Calculated properties

PET-OMAD-S+D3(BJ) (machine-learned potential) gives BeCd2HgSe4 (Pmm2) a cell volume of 192.9 Å³ and a number of atoms in the cell of 8. BLYP gives Na2CdCl4 (Pbam) a cell volume of 365.4 Å³ and a number of formula units Z of 2. GGA-PBEsol gives YTaS4 (P2/c) a cell volume of 252.7 Å³ and a number of formula units Z of 2. GGA-PBEsol gives TaNb7C8 (P2/m) a cell volume of 176.0 Å³, a number of atoms in the cell of 16 and a volume per atom of 11.00 Å³. r²SCAN predicts that K3Rh2 (P-1) has a cell volume of 1486 Å³ and a number of formula units Z of 6. PET-OMat-S (machine-learned potential) predicts that AgNiO2 (C2/c) has a cell volume of 191.5 Å³ and a number of formula units Z of 4. WC gives InBNP (R3m) a cell volume (hexagonal axes, 12 atoms) of 164.6 Å³. r²SCAN+rVV10 predicts that Hf3GeN (Cmcm) has a cell volume of 319.6 Å³ and a number of formula units Z of 4. optB88-vdW predicts that GaAl2BP4 (P3m1) has a cell volume of 149.2 Å³ and a number of atoms in the cell of 8. OFR2 predicts that Ta4Nb3 (P6/mmm) has a cell volume (7 atoms) of 127.1 Å³. DFT-LDA gives SiSn (P63mc) a cell volume of 103.4 Å³ and a number of atoms in the cell of 4. r²SCAN predicts that TiCoPdAl (F-43m) has a cell volume of 222.1 Å³ and a number of atoms in the cell of 16. r²SCAN+rVV10 gives TlCuFe2O4 (R-3) a cell volume (hexagonal axes, Z = 6) of 773.8 Å³. DFT-LDA predicts that GeCr2SiTe6 (R3) has a cell volume (hexagonal axes, 30 atoms) of 764.3 Å³ and a volume per atom of 25.48 Å³. rigid-ion Morse (force field) gives Zn2GeO4 (Cmc21) a cell volume (28 atoms) of 264.6 Å³. GGA-PBEsol predicts that Ru2FePb (Fm-3m) has a cell volume of 243.3 Å³ and a number of formula units Z of 4. PBE+D3 predicts that SiGe (R-3m) has a cell volume (hexagonal axes, 12 atoms) of 262.6 Å³ and a volume per atom of 21.88 Å³. r²SCAN+D3 predicts that TaAs2S2 (R3m) has a cell volume (hexagonal axes) of 308.4 Å³, a number of atoms in the cell of 15 and a volume per atom of 20.56 Å³. r²SCAN+rVV10 gives EuOBr (P4/nmm) a cell volume (6 atoms) of 122.7 Å³. r²SCAN+rVV10 gives SeO2 (Pna21) a cell volume of 172.8 Å³ and a number of formula units Z of 4. SG4 gives La3SnN (Imm2) a cell volume of 272.8 Å³ and a number of formula units Z of 2. GGA-PBEsol predicts that MgIr2Se6 (Cmmm) has a cell volume of 771.2 Å³ and a number of formula units Z of 4. DFT-LDA gives LaScO3 (P3m1) a cell volume of 66.28 Å³ and a number of formula units Z of 1. r²SCAN+U+rVV10 gives KCdFe2Br8 (C2/m) a cell volume (24 atoms) of 767.0 Å³ and a volume per atom of 31.96 Å³. PET-OMat-S (machine-learned potential) predicts that CrPtTe4 (P-3m1) has a cell volume (Z = 1) of 157.4 Å³ and a volume per atom of 26.23 Å³. PET-OMat-S (machine-learned potential) predicts that beta-HgS has a cell volume of 215.8 Å³ and a number of atoms in the cell of 8. GGA-PBEsol gives KTlCu2Br4 (I222) a cell volume (16 atoms) of 467.7 Å³. SevenNet-0 (machine-learned potential) gives HfZr3O8 (P1) a cell volume of 144.8 Å³ and a number of formula units Z of 1. GGA-PBEsol gives CaAg3Ga2 (Cmmm) a cell volume of 227.8 Å³ and a number of formula units Z of 2. GGA-PBEsol gives CdSiAsN (I212121) a cell volume of 277.3 Å³ and a number of formula units Z of 4. r²SCAN gives La3FeSb6 (C222) a cell volume (Z = 4) of 1182 Å³. PET-OMat-S+D3(BJ) (machine-learned potential) predicts that Se5S (P1) has a cell volume (Z = 1) of 149.5 Å³.